Calculated properties

Compound	Symmetry	Functional	Average interband contribution to Im(ε) in the 800–2500 nm range
VMo4Si3	I4/mcm	r2SCAN meta-GGA	60
LaNiGaN	P4/nmm	r2SCAN meta-GGA	12